Crystal	Space group	Method	Second-order elastic constant C$_{11}$ [GPa]	Second-order elastic constant C$_{12}$ [GPa]	Second-order elastic constant C$_{13}$ [GPa]	Second-order elastic constant C$_{33}$ [GPa]	Second-order elastic constant C$_{44}$ [GPa]	Second-order elastic constant C$_{66}$ [GPa]
Ca$_2$CoRu$_3$Ge$_4$ (calcium cobalt ruthenium germanide)	P$\bar{4}$m2	r2SCAN	187	64.3	80.0	146	54.2	73.7